DFT results

[r2SCAN, for the best-conducting or the mean polarisation] monoclinic Co3Al2B2 in P2/m (remark: above a zero of ε1 at 0.94 eV that is too damped to count): lowest plasmon energy (best-conducting or mean polarization) = 22.59 eV
[r2SCAN, for the best-conducting or the mean polarisation] orthorhombic Nb7Mo5 in Cmmm: lowest plasmon energy (best-conducting or mean polarization) = 11.01 eV
[r2SCAN, for the best-conducting or the mean polarisation] orthorhombic MnPd2 in Pnma (remark: above a zero of ε1 at 1.04 eV that is too damped to count): lowest plasmon energy (best-conducting or mean polarization) = 8.17 eV
[r2SCAN, for the best-conducting or the mean polarisation] hexagonal Rh6Sn4B in P63/mmc (remark: above a zero of ε1 at 0.40 eV that is too damped to count): lowest plasmon energy (best-conducting or mean polarization) = 15.83 eV